First-principles data

| Formula | Space group | Functional | Remark | M_tot [μB per formula unit] |
|---|---|---|---|---|
| Co4GaAlSn2 | Pmmm, orthorhombic | r²SCAN | another spin order may be lower | 2.97 |